Calculated properties

formula, symmetry, functional, result
W2SeS3, "Pm, no. 6", r2SCAN+rVV10, r.m.s. amplitude of vibration of tungsten parallel to the a axis at 298 K 0.056 Å; r.m.s. amplitude of vibration of tungsten parallel to the b axis at 298 K 0.056 Å; r.m.s. amplitude of thermal vibration of W along the c-axis at T = 298 K 0.072 Å; r.m.s. amplitude of vibration of selenium parallel to the a axis at 298 K 0.069 Å; r.m.s. amplitude of vibration of selenium parallel to the b axis at 298 K 0.068 Å; r.m.s. amplitude of thermal vibration of Se along the c-axis at T = 298 K 0.077 Å
barium zinc fluoride (Ba2Zn7F18), "P-1, no. 2", DFT-r2SCAN, r.m.s. amplitude of vibration of barium parallel to the a axis at 298 K 0.096 Å; r.m.s. amplitude of vibration of barium parallel to the b axis at 298 K 0.102 Å; r.m.s. amplitude of thermal vibration of Ba along the c-axis at T = 298 K 0.105 Å; r.m.s. amplitude of vibration of zinc parallel to the a axis at 298 K 0.089 Å; r.m.s. amplitude of vibration of zinc parallel to the b axis at 298 K 0.090 Å; r.m.s. amplitude of thermal vibration of Zn along the c-axis at T = 298 K 0.090 Å
SrGeV2O8, "C2/c, no. 15", DFT-r2SCAN, r.m.s. amplitude of vibration of vanadium parallel to the a axis at 298 K 0.082 Å; r.m.s. amplitude of vibration of vanadium parallel to the b axis at 298 K 0.064 Å; r.m.s. amplitude of thermal vibration of V along the c-axis at T = 298 K 0.076 Å; r.m.s. amplitude of vibration of oxygen parallel to the a axis at 298 K 0.101 Å; r.m.s. amplitude of vibration of oxygen parallel to the b axis at 298 K 0.093 Å; r.m.s. amplitude of thermal vibration of O along the c-axis at T = 298 K 0.102 Å
SrAsF5, "Pbcm, no. 57", DFT-r2SCAN, r.m.s. amplitude of vibration of strontium parallel to the a axis at 298 K 0.102 Å; r.m.s. amplitude of vibration of strontium parallel to the b axis at 298 K 0.100 Å; r.m.s. amplitude of thermal vibration of Sr along the c-axis at T = 298 K 0.098 Å; r.m.s. amplitude of vibration of arsenic parallel to the a axis at 298 K 0.118 Å; r.m.s. amplitude of vibration of arsenic parallel to the b axis at 298 K 0.121 Å; r.m.s. amplitude of thermal vibration of As along the c-axis at T = 298 K 0.087 Å
MgZnSe2, P-4m2, r2SCAN+rVV10, r.m.s. amplitude of thermal vibration of Mg along the c-axis at T = 298 K 0.118 Å; √⟨u_⊥c²⟩ of Mg at 298 K 0.120 Å; r.m.s. amplitude of thermal vibration of Zn along the c-axis at T = 298 K 0.123 Å; √⟨u_⊥c²⟩ of Zn at 298 K 0.120 Å; r.m.s. amplitude of thermal vibration of Se along the c-axis at T = 298 K 0.107 Å; √⟨u_⊥c²⟩ of Se at 298 K 0.108 Å
monoclinic Li2FeSiO4, "P21/c, no. 14", r2SCAN+U, r.m.s. amplitude of vibration of lithium parallel to the a axis at 298 K 0.100 Å; r.m.s. amplitude of vibration of lithium parallel to the b axis at 298 K 0.109 Å; r.m.s. amplitude of thermal vibration of Li along the c-axis at T = 298 K 0.099 Å; r.m.s. amplitude of vibration of iron parallel to the a axis at 298 K 0.085 Å; r.m.s. amplitude of vibration of iron parallel to the b axis at 298 K 0.095 Å; r.m.s. amplitude of thermal vibration of Fe along the c-axis at T = 298 K 0.094 Å
InAlS2, C2/m, r2SCAN+rVV10, r.m.s. amplitude of vibration of indium parallel to the a axis at 298 K 0.136 Å; r.m.s. amplitude of vibration of indium parallel to the b axis at 298 K 0.123 Å; r.m.s. amplitude of thermal vibration of In along the c-axis at T = 298 K 0.165 Å; r.m.s. amplitude of vibration of aluminum parallel to the a axis at 298 K 0.117 Å; r.m.s. amplitude of vibration of aluminum parallel to the b axis at 298 K 0.087 Å; r.m.s. amplitude of thermal vibration of Al along the c-axis at T = 298 K 0.113 Å
Mg2Si5N8, "Cc, no. 9", DFT-r2SCAN, r.m.s. amplitude of vibration of magnesium parallel to the a axis at 298 K 0.095 Å; r.m.s. amplitude of vibration of magnesium parallel to the b axis at 298 K 0.074 Å; r.m.s. amplitude of thermal vibration of Mg along the c-axis at T = 298 K 0.083 Å; r.m.s. amplitude of vibration of silicon parallel to the a axis at 298 K 0.054 Å; r.m.s. amplitude of vibration of silicon parallel to the b axis at 298 K 0.054 Å; r.m.s. amplitude of thermal vibration of Si along the c-axis at T = 298 K 0.052 Å
magnesium iron iridium oxide (MgFeIrO6), "P-31c, no. 163", r2SCAN+U, r.m.s. amplitude of thermal vibration of O along the c-axis at T = 298 K 0.076 Å; √⟨u_⊥c²⟩ of O at 298 K 0.073 Å
β-FeSO4, -, r2SCAN+U, r.m.s. amplitude of vibration of iron parallel to the a axis at 298 K 0.091 Å; r.m.s. amplitude of vibration of iron parallel to the b axis at 298 K 0.086 Å; r.m.s. amplitude of thermal vibration of Fe along the c-axis at T = 298 K 0.095 Å; r.m.s. amplitude of vibration of sulfur parallel to the a axis at 298 K 0.071 Å; r.m.s. amplitude of vibration of sulfur parallel to the b axis at 298 K 0.080 Å; r.m.s. amplitude of thermal vibration of S along the c-axis at T = 298 K 0.073 Å
calcium manganese zirconium oxide (Ca2MnZrO6), "P21/c, no. 14", r2SCAN+U, r.m.s. amplitude of vibration of calcium parallel to the a axis at 298 K 0.080 Å; r.m.s. amplitude of vibration of calcium parallel to the b axis at 298 K 0.080 Å; r.m.s. amplitude of thermal vibration of Ca along the c-axis at T = 298 K 0.082 Å; r.m.s. amplitude of vibration of manganese parallel to the a axis at 298 K 0.051 Å; r.m.s. amplitude of vibration of manganese parallel to the b axis at 298 K 0.051 Å; r.m.s. amplitude of thermal vibration of Mn along the c-axis at T = 298 K 0.051 Å
ScNbCo2Bi2, Pmn21, DFT-r2SCAN, r.m.s. amplitude of vibration of scandium parallel to the a axis at 298 K 0.073 Å; r.m.s. amplitude of vibration of scandium parallel to the b axis at 298 K 0.078 Å; r.m.s. amplitude of thermal vibration of Sc along the c-axis at T = 298 K 0.076 Å; r.m.s. amplitude of vibration of niobium parallel to the a axis at 298 K 0.068 Å; r.m.s. amplitude of vibration of niobium parallel to the b axis at 298 K 0.064 Å; r.m.s. amplitude of thermal vibration of Nb along the c-axis at T = 298 K 0.064 Å